Calculated properties

Calculations on W₂IrCo in I4/mmm with HSE12s yield a cell volume V (8 atoms) of 110.1 Å³. With WC, we obtain for LaAu₂Cd₂ in I4/mmm a unit cell volume of 227.9 Å³ and a number of formula units Z of 2. Calculations on Ir2GeTe in P3m1 with r²SCAN yield a volume of the unit cell of 85.08 Å³, a number of atoms in the cell of 4 and a volume per atom of 21.27 Å³. With MACE-MPA-0 (machine-learned potential), we obtain for Ir₃Cu₃Al₂ in R3̄m a cell volume (hexagonal axes) of 332.0 Å³ and a number of formula units Z of 3. With r²SCAN, we obtain for Pt₂Te in P6₃/mmc a unit cell volume of 117.4 Å³ and a number of atoms in the cell of 6. With MACE-MPA-0 (machine-learned potential), we obtain for epsilon-TaN in P6̄2m a cell volume V (6 atoms) of 66.97 Å³. Calculations on MgCo2O3 in Immm with GGA-PBEsol (remark: not the ground state) yield a unit-cell volume of 110.2 Å³ and a number of formula units Z of 2. With GGA-PBE, we obtain for fcc Au a conventional cell volume (4 atoms) of 71.63 Å³. With GGA-PBEsol, we obtain for NbSi₄C₂Ge₃ in Imm2 a volume of the conventional unit cell (20 atoms) of 325.9 Å³. Calculations on cubic CaZrO₃ with r²SCAN yield a cell volume of 69.40 Å³ and a number of formula units Z of 1. Calculations on BaZn₂GaGe in I4mm with r²SCAN yield a unit cell volume (Z = 2) of 216.9 Å³. With SevenNet-l3i5 (machine-learned potential), we obtain for HfTi₃S₂O₆ in C2/m a unit cell volume of 311.2 Å³ and a number of formula units Z of 2. Calculations on Pt₂B in P6₃/mmc with LDA yield a conventional cell volume of 74.33 Å³, a number of formula units Z of 2 and a volume per atom of 12.39 Å³. Calculations on LaCeAg₂Sb₄ in P4mm with r2SCAN+rVV10 yield a volume of the unit cell (Z = 1) of 207.0 Å³. With GGA-PBEsol, we obtain for Cd₃MgSe₄ in P4̄3m a conventional cell volume of 220.2 Å³, a number of atoms in the cell of 8 and a volume per atom of 27.52 Å³. With CAM-B3LYP, we obtain for La₂ScAlO₆ in C2/m a volume of the conventional unit cell (20 atoms) of 241.9 Å³ and a volume per atom of 12.10 Å³.